Computed values

Compound & Symmetry & Functional & Unit-cell volume [Å³] & Number of atoms in the cell \\
\hline
KLaTi$_{2}$O$_{6}$ & No. 38 & SevenNet-l3i5 (machine-learned potential) & 246.4 & 20 \\